Computed values

Task: estimate the DFT-r2SCAN result for HfW4Re3Os2 in P4/mmm, No. 123.
Answer: unit cell volume 156.3 Å³ and number of formula units Z 1

Task: estimate the DFT-r2SCAN result for beta-barium tetraborate.
Answer: unit cell volume 426.7 Å³, number of atoms in the cell 48 and volume per atom 8.890 Å³

Task: estimate the vdW-DF-cx result for IrCuZn4 in P4/mmm, No. 123.
Answer: unit cell volume (6 atoms) 97.91 Å³ and volume per atom 16.32 Å³

Task: estimate the DFT-PBE result for wurtzite SiGe.
Answer: unit cell volume 88.35 Å³ and number of formula units Z 2

Task: estimate the vdW-DF-cx result for NiAg2Cu4 in I4mm, No. 107.
Answer: unit cell volume 180.8 Å³ and number of atoms in the cell 14

Task: estimate the DFT-PBEsol result for LuAlO3 in P21/m.
Answer: unit cell volume 129.2 Å³, number of formula units Z 2 and volume per atom 12.92 Å³

Q: What does SevenNet-0 (machine-learned potential) give for SnZnO2 in I-42d, No. 122?
A: The unit cell volume is 255.5 Å³ and the number of formula units Z is 4.

Q: What does r²SCAN+D4 give for SiPCl in Pnnm?
A: The unit cell volume is 276.0 Å³, the number of atoms in the cell is 12 and the volume per atom is 23.00 Å³.

Task: estimate the DFT (LDA) result for Zr2CN in R-3m, No. 166.
Answer: unit cell volume (hexagonal axes, Z = 3) 144.9 Å³

Q: What does MACE-MPA-0 (machine-learned potential) give for Pb2BiNbO6 in P4/mmm, No. 123?
A: The unit cell volume (10 atoms) is 156.7 Å³.

Task: estimate the DFT-r2SCAN result for Ba4SbTe2Cl in I4/mmm.
Answer: unit cell volume 681.3 Å³ and number of atoms in the cell 16

Task: estimate the DFT-r2SCAN result for PtCrHfO6 in P42nm, No. 102.
Answer: unit cell volume (18 atoms) 197.6 Å³

Task: estimate the DFT-r2SCAN result for Mg3Pt in P63/mmc, No. 194.
Answer: unit cell volume (Z = 2) 151.4 Å³ and volume per atom 18.93 Å³

Task: estimate the DFT-r2SCAN result for Mn2FeRh3PdIn in Pmn21, No. 31.
Answer: unit cell volume 235.7 Å³, number of atoms in the cell 16 and volume per atom 14.73 Å³

Task: estimate the HISS result for SrYZn4 in Immm, No. 71.
Answer: unit cell volume 272.3 Å³ and number of atoms in the cell 12

Task: estimate the GFN1-xTB (tight binding) result for Al3BP4 in Amm2.
Answer: unit cell volume (16 atoms) 306.1 Å³

Q: What does DFT-r2SCAN give for KEr2CuSe4 in Cmcm, No. 63?
A: The unit cell volume is 799.7 Å³ and the number of formula units Z is 4.

Task: estimate the optB88-vdW result for NdAlGe in I41md, No. 109.
Answer: unit cell volume (12 atoms) 268.3 Å³

Q: What does DFT-r2SCAN give for B1 calcium selenide?
A: The unit cell volume (8 atoms) is 209.9 Å³.

Task: estimate the r²SCAN+rVV10 result for LiTiPdGa in F-43m, No. 216.
Answer: unit cell volume 224.8 Å³ and number of formula units Z 4

Q: What does r²SCAN+U+rVV10 give for Co(OH)3 in Cm?
A: The unit cell volume is 190.7 Å³ and the number of formula units Z is 4.

Q: What does DFT-r2SCAN give for BaFe3Ge2 in P63/mmc, No. 194?
A: The unit cell volume (12 atoms) is 228.1 Å³ and the volume per atom is 19.01 Å³.

Q: What does MACE-MPA-0 (machine-learned potential) give for HfW4C5 in P-6m2, No. 187?
A: The unit cell volume (10 atoms) is 106.9 Å³.

Task: estimate the DFT-r2SCAN result for SnGeSSe in R3m, No. 160.
Answer: unit cell volume (hexagonal axes, 12 atoms) 296.1 Å³